First-principles data

- P63/mmc AuSn(10-10) on Fm-3m NiO(100): r²SCAN+rVV10 with HSE06 band edges (remark: this method failed a lab check: a barrier's change between two metals on one substrate) n-type barrier height 2.49 eV, p-type barrier height 2.14 eV
- Pd4Ag3Au4 in #71: r2SCAN avg. Bader charge (Pd) -0.02 e, avg. Bader charge (Ag) 0.23 e, avg. Bader charge (Au) -0.15 e
- CaV(AsO4)2 in #12: r²SCAN+U energy above the convex hull 42 meV atom⁻¹, mass per unit volume 3.99 g/cm^3
- Ag3NbSe2S2 in #35, n-type carriers: r²SCAN with spin–orbit coupling S (300 K, doping 1e+18 cm⁻³) -626 uV/K, S (300 K, doping 1e+19 cm⁻³) -428 uV/K, S (300 K, doping 1e+20 cm⁻³) -237 uV/K, S (300 K, doping 1e+21 cm⁻³) -78 uV/K
- La4Pd12Cu in #229: r2SCAN (remark: metallic, and in good metals electrons carry most of the heat) electronic thermal conductivity κ_e at 300 K estimated using the Wiedemann-Franz law 70 W/m-K, bulk-to-shear modulus ratio 3.65, compressional wave velocity 4.06 km s⁻¹, speed of sound (transverse waves) 1.82 km s⁻¹, mean sound velocity v_m 2.05 km s⁻¹, Debye characteristic temperature 231 K, minimal lattice thermal conductivity (k_min) 0.61 W/m-K
- Zn2AlBiO6 in R3, -3% biaxial strain in the (11-20) plane, other dimensions held: r2SCAN wavenumber of the lowest-lying optical phonon at the Brillouin zone centre (negative if imaginary) 142.7 cm^-1, ⟨ε_∞⟩ 4.822, static refractive index n(0) averaged over directions 2.196
- Rb2NpPu2Se6 in #12: r²SCAN+rVV10 Np-site μ_spin magnitude (incl. SOC) 3.03 μB, Pu-site μ_spin magnitude (incl. SOC) 4.60 μB, total spin magnetic moment with spin-orbit coupling 12.57 μB per formula unit
- glassy W0.52B0.4Hf0.08: r2SCAN (remark: a learned potential made the glass; this method failed its lab check) κ_e + κ_ph at 300 K 4.49 W/m-K, electron thermal conductivity at 300 K 3.97 W/m-K, lattice thermal conductivity at 300 K 0.52 W/m-K
- Ac3LuO4Se2 in #8: PBEsol electron band mass 0.40 mₑ
- LaRhH2 in #123: r2SCAN CIE L* 69, CIE 1976 a* coordinate 2, CIELAB b* (+ yellow, − blue) 3, CIELAB chroma C* 4
- Nb4VN5 in #194, double counting: fixed, bands: pbesol, kelvin: 600: PBEsol+DMFT at 600 K with a fixed double counting share of the density of states projected onto magnetic ions at the poorer gap edge in dynamical mean-field theory (0 if there is no gap or a wide band sets it) 0.00 %
- Zn2ZrTiTe6 in Pm, no spin: r²SCAN+rVV10 mass per unit volume 6.02 g/cm^3, cohesive energy E_c 3.66 eV atom⁻¹, DOS(E_F) 0.167 per eV per atom
- Sc2CoAuC in #123: r2SCAN Co-site μ_spin magnitude (incl. SOC) 1.04 μB
- Ti3HfCN3 in #123, +3% [110] uniaxial strain: GFN1-xTB (tight binding) strain energy 8.878 meV atom⁻¹, σ (uniaxial, tension positive) 8.985 GPa
- CaMgZn in #62: r2SCAN abs. cross section per particle volume (small sphere in water, 400–700 nm) 25 μm²/μm³, abs. cross section per particle volume (small sphere in water, 700–1350 nm) 3.2 μm²/μm³
- Ba2La2FeCrTi2O12 in #6: r2SCAN cell volume per atom 12.3 A^3/atom
- SrLu2O4 in Pnma: r²SCAN (on a learned potential's structures, which DFT didn't relax again where its forces were small, with any size correction from that potential's own relaxations) interstitial Cu migration barrier along the lowest-energy path 0.567 eV
- Pt5Ag2Zn in #139: r2SCAN Pt 5d orbital occupancy per atom 9.1, barycentre of the filled part of the Pt 5d band referenced to the Fermi energy -3.10 eV, Ag 4d orbital occupancy per atom 9.8, barycentre of the filled part of the Ag 4d band referenced to the Fermi energy -4.43 eV, Zn 3d orbital occupancy per atom 10, barycentre of the filled part of the Zn 3d band referenced to the Fermi energy -7.18 eV
- NaBa2Ni3O6 in C2/m: r²SCAN+U bulk modulus B_0 87 GPa
- BiSbS3 in #160, scheme: MBD-FI, parts: layers: HSE06 without dispersion (on r²SCAN+rVV10's structures) exfoliation energy per unit area from dispersion-uncorrected HSE06 -2.1 meV Å⁻²
- Li2CuAl2 in R-3m: r2SCAN plasma energy ħω_p 6.45 eV, root-mean-square Fermi velocity 11.6 ×10⁵ m/s, λ × ρ_0 13.9 ×10⁻¹⁶ Ω m², lowest Drude plasma frequency 5.83 eV, maximum plasma energy ħω_p 6.74 eV, ρλ product along the best axis 12.7 ×10⁻¹⁶ Ω m²
- ZnSnSbAs in #9, Li substituting for Zn, at the chemical potential limit most favorable to the defect: r²SCAN+rVV10 with HSE06 band edges formation energy (charge 0, Fermi level at VBM) 0.90 eV, formation energy (charge -1, Fermi level at VBM) 0.91 eV
- TiSnO4 in #8: r2SCAN max. EO coefficient r_ij 8.78 pm/V, largest EO figure of merit n³r 108 pm/V, highest n³r normalized by the relative permittivity in the field direction 4.58 pm/V
- Fe2NbTe3 in P21/m: r²SCAN+rVV10 Fe 3d orbital occupancy per atom 6.7, barycentre of the filled part of the Fe 3d band referenced to the Fermi energy -2.76 eV, Nb 4d orbital occupancy per atom 4.4, barycentre of the filled part of the Nb 4d band referenced to the Fermi energy -2.64 eV, Te 5s orbital occupancy per atom 1.8, barycentre of the filled part of the Te 5s band referenced to the Fermi energy -11.66 eV